Calculated properties

According to PET-OMat-S (machine-learned potential), Mo4AlGeC2 (P-6m2) has a cell volume V of 107.2 Å³ and a number of formula units Z of 1.
At the BLYP level, AsLa₂N (P4/mmm) shows a cell volume V (4 atoms) of 103.6 Å³.
At the rVV10 level, Ga₂SSe₂ (Cm) shows a cell volume V of 466.2 Å³ and a number of formula units Z of 4.
According to r2SCAN meta-GGA, Ca2Zn4AlSi3 (P-4m2) has a cell volume V (10 atoms) of 179.8 Å³.
At the r2SCAN meta-GGA level, Co₅Ga₃Ge₂ (Cmcm) shows a cell volume V of 516.4 Å³ and a number of formula units Z of 4.
At the r2SCAN+rVV10 level, InSnSb (P3m1) shows a cell volume V of 86.31 Å³, a number of atoms in the cell of 3 and a volume per atom of 28.77 Å³.
According to r2SCAN+U+rVV10, BiMn₂Na₃O₆ (P1̄) has a cell volume V of 145.7 Å³ and a number of formula units Z of 1.
At the PET-OMat-S (machine-learned potential) level, Ge₂Sb₂Te₅ (GST-225) (Cm) shows a cell volume V (18 atoms) of 581.1 Å³.
According to GFN1-xTB (tight binding), MoSSe (Pnma) (remark: doubtful: it relaxed to a cell whose proportions differ from the given one's by over 8%) has a cell volume V of 220.0 Å³ and a number of atoms in the cell of 12.
According to r2SCAN meta-GGA, O₅RuSr (P6₄22) has a cell volume V of 714.8 Å³ and a number of formula units Z of 6.
According to r2SCAN meta-GGA, GaNb₅ (P2/m) has a cell volume V of 104.9 Å³ and a number of formula units Z of 1.
According to r2SCAN meta-GGA, Ga₂GeRb₂Si (P6̄m2) has a cell volume V of 177.0 Å³ and a number of formula units Z of 1.
According to GAM, H₂K₂STe (Cm) has a cell volume V of 326.7 Å³ and a number of formula units Z of 2.
According to DFT (PBEsol), MgGeP₂ (magnesium germanium phosphide) (P4̄m2) has a cell volume V (Z = 1) of 87.40 Å³.
According to r2SCAN meta-GGA, LuRuTh (Pnma) has a cell volume V (Z = 4) of 295.3 Å³.
According to r2SCAN meta-GGA, AuI₂K₅O₂ (Pbam) has a cell volume V (Z = 2) of 558.4 Å³.
According to r2SCAN meta-GGA, Co₄GaTi₃ (R3̄m) has a cell volume V (hexagonal axes) of 307.0 Å³ and a number of atoms in the cell of 24.
According to HSE06 hybrid DFT, BaSrF2 (R-3m) has a cell volume V (hexagonal axes) of 344.1 Å³ and a number of formula units Z of 3.
According to HSE12s, RbK2NaI4 (P2/m) has a cell volume V (8 atoms) of 352.4 Å³.
According to DFT (PBEsol), Ag₆Pt₇ (R3̄m) has a cell volume V (hexagonal axes, Z = 3) of 648.9 Å³.
At the optB86b-vdW level, Br₃CaPZn₂ (Pm) shows a cell volume V of 189.8 Å³, a number of atoms in the cell of 7 and a volume per atom of 27.11 Å³.
At the DFT (PBE) level, GeHfO₆Si (P2) shows a cell volume V of 165.2 Å³ and a number of atoms in the cell of 9.
According to PET-OMAD-S+D3(BJ) (machine-learned potential), Mg5Zn3O8 (R3m) has a cell volume V (hexagonal axes, 48 atoms) of 445.5 Å³.
At the r2SCAN meta-GGA level, Ga₂GeS (I4̄2d) shows a cell volume V (16 atoms) of 353.1 Å³ and a volume per atom of 22.07 Å³.
According to HSE06 hybrid DFT, Br₂Fr₃H (P3̄m1) has a cell volume V (6 atoms) of 281.8 Å³ and a volume per atom of 46.97 Å³.
According to HSE06 hybrid DFT, InO₆TaTi (P4₂nm) has a cell volume V of 207.9 Å³, a number of atoms in the cell of 18 and a volume per atom of 11.55 Å³.
At the r2SCAN+U level, Br₆GaNpRb₂ (P2₁/c) shows a cell volume V (Z = 2) of 754.8 Å³.
According to DFT-LDA, ordered CuTlS₀.₅Se₁.₅ (C2) has a cell volume V of 376.6 Å³, a number of atoms in the cell of 16 and a volume per atom of 23.54 Å³.
According to DFT (PBEsol), AlBCu₂Se₄ (I4̄) has a cell volume V of 302.6 Å³, a number of formula units Z of 2 and a volume per atom of 18.91 Å³.
At the r2SCAN meta-GGA level, BaBi₂CaZn (Cmc2₁) shows a cell volume V (20 atoms) of 667.5 Å³.
According to MACE-MPA-0 (machine-learned potential), TaWTiN3 (P-62m) has a cell volume V (12 atoms) of 125.5 Å³.
At the r2SCAN+rVV10 level, MgCd2ZnSe4 (I-4) shows a cell volume V (16 atoms) of 418.7 Å³.